SnP<sub>2</sub>O<sub>6</sub> (C222<sub>1</sub>) by r2SCAN meta-GGA -> energy above hull 30 meV/atom, cohesive energy 5.11 eV/atom, density 3.12 g/cm³, formation energy with spin-orbit coupling -2.102 eV/atom; vs experimental value: SnP2O6 (amorphous): density 3.38 g/cm³ (296 K)
Ca<sub>2</sub>LaCuSe<sub>4</sub> (Cmcm) by r2SCAN+rVV10 -> energy above hull 37 meV/atom, cohesive energy 4.86 eV/atom, density 5.06 g/cm³
C<sub>3</sub>H<sub>4</sub>N<sub>4</sub> (P2<sub>1</sub>/c) by r2SCAN+rVV10 -> energy above hull 246 meV/atom, cohesive energy 4.66 eV/atom, density 1.59 g/cm³
Ba<sub>2</sub>CaMoO<sub>6</sub> (C2/m) by r2SCAN meta-GGA -> energy above hull 0.0 meV/atom, cohesive energy 5.83 eV/atom, density 5.70 g/cm³
Cs2IrTe3O12 (C2/m) by r2SCAN meta-GGA -> energy above hull 0.0 meV/atom, cohesive energy 4.02 eV/atom, density 6.48 g/cm³, formation energy with spin-orbit coupling -1.268 eV/atom
RbNaReH<sub>9</sub> (Pnma) by r2SCAN meta-GGA -> energy above hull 0.0 meV/atom, cohesive energy 2.85 eV/atom, density 3.82 g/cm³, formation energy with spin-orbit coupling -0.306 eV/atom
Li<sub>6</sub>CuF<sub>8</sub> (I4/mmm) by r2SCAN+U -> energy above hull 39 meV/atom, density 3.16 g/cm³
C<sub>34</sub>H<sub>28</sub>CoN<sub>4</sub>O<sub>10</sub> (P-1) by r2SCAN+rVV10 -> energy above hull 194 meV/atom, cohesive energy 5.22 eV/atom, density 1.65 g/cm³
KCr<sub>3</sub>Se<sub>3</sub> (P6<sub>3</sub>/m) by r2SCAN meta-GGA -> energy above hull 8 meV/atom, cohesive energy 3.55 eV/atom, density 4.44 g/cm³
Tl5Br2Cl3 (C2/m) by r2SCAN+rVV10 -> energy above hull 47 meV/atom, cohesive energy 2.93 eV/atom, density 6.41 g/cm³, formation energy with spin-orbit coupling -0.978 eV/atom
La<sub>6</sub>MgGe<sub>2</sub>Se<sub>14</sub> (P3) by r2SCAN+rVV10 -> energy above hull 0.0 meV/atom, cohesive energy 4.97 eV/atom, density 5.74 g/cm³
Bi<sub>3</sub>TiSbO<sub>9</sub> (P2<sub>1</sub>) by r2SCAN meta-GGA -> energy above hull 5 meV/atom, cohesive energy 4.67 eV/atom, density 8.37 g/cm³, formation energy with spin-orbit coupling -1.729 eV/atom
C<sub>8</sub>H<sub>12</sub>N<sub>6</sub>O<sub>3</sub> (P-1) by r2SCAN+rVV10 -> energy above hull 154 meV/atom, cohesive energy 4.70 eV/atom, density 1.59 g/cm³
C<sub>9</sub>H<sub>9</sub>NO<sub>2</sub> (P-1) by r2SCAN+rVV10 -> energy above hull 183 meV/atom, cohesive energy 5.03 eV/atom, density 1.48 g/cm³
monoclinic UCu2Ba2Se6 (C2/m, no. 12) by r2SCAN+rVV10 -> energy above hull 125 meV/atom, cohesive energy 4.47 eV/atom, density 6.06 g/cm³, formation energy with spin-orbit coupling -1.312 eV/atom
LiPbPuCl6 (P-31c) by r2SCAN+rVV10 -> energy above hull 59 meV/atom, cohesive energy 3.83 eV/atom, density 4.55 g/cm³, formation energy with spin-orbit coupling -1.971 eV/atom
RbSrSiO<sub>3</sub>(OH) (P2<sub>1</sub>) by r2SCAN meta-GGA -> energy above hull 24 meV/atom, cohesive energy 5.18 eV/atom, density 3.83 g/cm³
Rb<sub>2</sub>PmUTe<sub>4</sub> (P2/m) by r2SCAN+rVV10 (remark: 4f levels left out) -> energy above hull 0.0 meV/atom, density 5.70 g/cm³, net moment without 4f moments 3 μB per formula unit
double perovskite Sr<sub>2</sub>InTaO<sub>6</sub> by r2SCAN meta-GGA -> energy above hull 0.0 meV/atom, cohesive energy 6.08 eV/atom, density 7.01 g/cm³, formation energy with spin-orbit coupling -2.975 eV/atom
NiInTeO<sub>6</sub> (P4<sub>2</sub>nm) by r2SCAN+U -> energy above hull 99 meV/atom, density 6.45 g/cm³, formation energy with spin-orbit coupling -1.286 eV/atom
Sr<sub>3</sub>InN<sub>3</sub> (P6<sub>3</sub>/m) by r2SCAN meta-GGA -> energy above hull 71 meV/atom, cohesive energy 3.77 eV/atom, density 4.87 g/cm³
Na2RhNpSe4 (P2/m) by r2SCAN meta-GGA -> energy above hull 98 meV/atom, cohesive energy 3.98 eV/atom, density 6.27 g/cm³, formation energy with spin-orbit coupling -1.194 eV/atom
Cu<sub>3</sub>Ti<sub>2</sub>Nb<sub>2</sub>O<sub>12</sub> (C2/m) by r2SCAN+U -> energy above hull 25 meV/atom, density 5.34 g/cm³
Na<sub>4</sub>Lu(CO<sub>3</sub>)<sub>3</sub>F (Cc) by r2SCAN meta-GGA -> energy above hull 0.0 meV/atom, cohesive energy 5.44 eV/atom, density 3.63 g/cm³
cubic PbHfO3 (Pm-3m) by r2SCAN meta-GGA -> energy above hull 61 meV/atom, cohesive energy 6.26 eV/atom, density 10.21 g/cm³, formation energy with spin-orbit coupling -2.648 eV/atom
Cd(NH<sub>3</sub>)<sub>2</sub>F<sub>2</sub> (C2/m) by r2SCAN+rVV10 -> energy above hull 0.0 meV/atom, cohesive energy 3.42 eV/atom, density 3.27 g/cm³
Ba<sub>2</sub>Mn<sub>3</sub>O<sub>8</sub> (C2/m) by r2SCAN+U -> energy above hull 70 meV/atom, density 5.33 g/cm³
PbS (P6<sub>3</sub>/m) by r2SCAN+rVV10 -> energy above hull 131 meV/atom, cohesive energy 3.63 eV/atom, density 6.77 g/cm³, formation energy with spin-orbit coupling -0.437 eV/atom; vs experimental value: PbS (Fm-3m): cohesive energy 574.2 kJ/mol, or 2.976 eV per atom (298 K), formation enthalpy -100 kJ/mol (298 K); PbS (phase not stated): density 7500 kg/m³ (cubic)
Cs<sub>5</sub>AuO<sub>2</sub>(CO<sub>3</sub>) (Pmm2) by r2SCAN+rVV10 -> energy above hull 62 meV/atom, cohesive energy 3.97 eV/atom, density 4.86 g/cm³, formation energy with spin-orbit coupling -1.500 eV/atom
K<sub>3</sub>MnSc<sub>2</sub>S<sub>6</sub> (C2/m) by r2SCAN meta-GGA -> energy above hull 40 meV/atom, cohesive energy 4.34 eV/atom, density 2.80 g/cm³
MnCr2V3(PO4)6 (P1) by r2SCAN+U -> energy above hull 72 meV/atom, density 3.45 g/cm³
Mg<sub>5</sub>VCl<sub>12</sub> (C2/m) by r2SCAN+U+rVV10 -> energy above hull 0.0 meV/atom, density 2.50 g/cm³